{"formula": "Ga₂Zn₄Zr₃", "sg": "C2/m, No. 12", "xc": "r2SCAN", "dNN(Zn–Zn) [angstrom]": 2.43, "nearest-neighbour bond length d(Zn–Ga) [angstrom]": 2.47, "nearest-neighbour bond length d(Zr–Zn) [angstrom]": 2.92}
{"formula": "WZnBa₂O₆", "sg": "Fm3̄m, No. 225", "xc": "r2SCAN", "nearest-neighbour bond length d(W–O) [angstrom]": 1.93, "nearest-neighbour bond length d(Zn–O) [angstrom]": 2.14, "nearest-neighbour bond length d(Ba–O) [angstrom]": 2.87}
{"formula": "TlKTeCl₆", "sg": "P3̄1c, No. 163", "xc": "r²SCAN+rVV10", "nearest-neighbour bond length d(Te–Cl) [angstrom]": 2.56, "nearest-neighbour bond length d(K–Cl) [angstrom]": 3.11, "nearest-neighbour bond length d(Tl–Cl) [angstrom]": 3.15}
{"formula": "LiMnBr4", "sg": "P2/m", "xc": "r²SCAN+U+rVV10", "nearest-neighbour bond length d(Mn–Br) [angstrom]": 2.47, "nearest-neighbour bond length d(Li–Br) [angstrom]": 2.60}
{"formula": "Pd₄MnSb", "sg": "C2/m, No. 12", "xc": "r2SCAN", "nearest-neighbour bond length d(Mn–Pd) [angstrom]": 2.75, "dNN(Pd–Pd) [angstrom]": 2.77, "nearest-neighbour bond length d(Pd–Sb) [angstrom]": 2.79}
{"formula": "Bi₂InPd₇Te₂", "sg": "I4/mmm, No. 139", "xc": "r2SCAN", "nearest-neighbour bond length d(Pd–Te) [angstrom]": 2.68, "nearest-neighbour bond length d(Pd–Bi) [angstrom]": 2.71, "nearest-neighbour bond length d(Pd–In) [angstrom]": 2.82}
{"formula": "Pt₃Nb₅O", "sg": "P6₃/mcm, No. 193", "xc": "r2SCAN", "nearest-neighbour bond length d(Nb–O) [angstrom]": 2.27, "dNN(Nb–Nb) [angstrom]": 2.52, "nearest-neighbour bond length d(Nb–Pt) [angstrom]": 2.74}
{"formula": "BiY₄Sb₂As", "sg": "P2/m, No. 10", "xc": "r²SCAN+rVV10", "nearest-neighbour bond length d(Y–As) [angstrom]": 2.98, "nearest-neighbour bond length d(Y–Sb) [angstrom]": 3.04, "nearest-neighbour bond length d(Y–Bi) [angstrom]": 3.08}
{"formula": "CrW₃V₃", "sg": "P1̄, No. 2", "xc": "r2SCAN", "nearest-neighbour bond length d(W–Cr) [angstrom]": 2.56, "nearest-neighbour bond length d(V–Cr) [angstrom]": 2.59, "nearest-neighbour bond length d(V–W) [angstrom]": 2.60}
{"formula": "LiAsSe₂", "sg": "P1, No. 1", "xc": "r2SCAN", "nearest-neighbour bond length d(As–Se) [angstrom]": 2.36, "nearest-neighbour bond length d(Li–Se) [angstrom]": 2.61}
{"formula": "MnSrKI₅", "sg": "C2/c, No. 15", "xc": "r²SCAN+U+rVV10", "nearest-neighbour bond length d(Mn–I) [angstrom]": 2.71, "nearest-neighbour bond length d(Sr–I) [angstrom]": 3.16, "nearest-neighbour bond length d(K–I) [angstrom]": 3.45}
{"formula": "AuAgCs₂H₆", "sg": "I4/mmm, No. 139", "xc": "r2SCAN", "nearest-neighbour bond length d(Au–H) [angstrom]": 1.64, "nearest-neighbour bond length d(Ag–H) [angstrom]": 1.69, "nearest-neighbour bond length d(Cs–H) [angstrom]": 3.22}
{"formula": "AlSc", "sg": "P4/mmm, No. 123", "xc": "r2SCAN", "nearest-neighbour bond length d(Sc–Al) [angstrom]": 2.99}
{"formula": "Cs2Ga2O(BO3)2", "sg": "P21/c", "xc": "r2SCAN", "nearest-neighbour bond length d(B–O) [angstrom]": 1.37, "nearest-neighbour bond length d(Ga–O) [angstrom]": 1.81, "nearest-neighbour bond length d(Cs–O) [angstrom]": 2.91}
{"formula": "Co5Al", "sg": "Cmmm", "xc": "r2SCAN", "dNN(Co–Co) [angstrom]": 2.42, "nearest-neighbour bond length d(Co–Al) [angstrom]": 2.53}
{"formula": "CaLa2CoO6", "sg": "P-1", "xc": "r²SCAN+U", "nearest-neighbour bond length d(Co–O) [angstrom]": 1.88, "nearest-neighbour bond length d(Ca–O) [angstrom]": 2.23, "nearest-neighbour bond length d(La–O) [angstrom]": 2.40}
{"formula": "IrRhPdS₄", "sg": "Imma, No. 74", "xc": "r2SCAN", "nearest-neighbour bond length d(Pd–S) [angstrom]": 2.35, "nearest-neighbour bond length d(Ir–S) [angstrom]": 2.36, "nearest-neighbour bond length d(Rh–S) [angstrom]": 2.37}
{"formula": "Sn₂AgGeSe₄", "sg": "P2/m, No. 10", "xc": "r2SCAN", "nearest-neighbour bond length d(Ge–Se) [angstrom]": 2.81, "nearest-neighbour bond length d(Ag–Se) [angstrom]": 2.85, "nearest-neighbour bond length d(Sn–Se) [angstrom]": 2.90}
{"formula": "Ga₇ZnSr₂", "sg": "P4̄m2, No. 115", "xc": "r2SCAN", "dNN(Ga–Ga) [angstrom]": 2.53, "nearest-neighbour bond length d(Zn–Ga) [angstrom]": 2.61, "nearest-neighbour bond length d(Sr–Ga) [angstrom]": 3.34}
{"formula": "MnCu₂K₂Cl₆", "sg": "C2/m, No. 12", "xc": "r²SCAN+U+rVV10", "nearest-neighbour bond length d(Cu–Cl) [angstrom]": 2.21, "nearest-neighbour bond length d(Mn–Cl) [angstrom]": 2.52, "nearest-neighbour bond length d(K–Cl) [angstrom]": 3.09}
{"formula": "Cu₂AgCs₃Cl₈", "sg": "C2/m, No. 12", "xc": "r²SCAN+U+rVV10", "nearest-neighbour bond length d(Cu–Cl) [angstrom]": 2.17, "nearest-neighbour bond length d(Ag–Cl) [angstrom]": 2.62, "nearest-neighbour bond length d(Cs–Cl) [angstrom]": 3.33}
{"formula": "AgNiSr₂As₂", "sg": "P6̄m2, No. 187", "xc": "r2SCAN", "nearest-neighbour bond length d(Ag–As) [angstrom]": 2.48, "nearest-neighbour bond length d(Ni–As) [angstrom]": 2.48, "nearest-neighbour bond length d(Sr–Ni) [angstrom]": 3.25}
{"formula": "SrZnNpO5", "sg": "C2/c", "xc": "r2SCAN", "nearest-neighbour bond length d(Zn–O) [angstrom]": 1.94, "nearest-neighbour bond length d(Np–O) [angstrom]": 2.00, "nearest-neighbour bond length d(Sr–O) [angstrom]": 2.46}
{"formula": "Ga₂CaAs₂", "sg": "P2/m, No. 10", "xc": "r2SCAN", "dNN(Ga–Ga) [angstrom]": 2.41, "nearest-neighbour bond length d(Ga–As) [angstrom]": 2.49, "nearest-neighbour bond length d(Ca–As) [angstrom]": 2.96}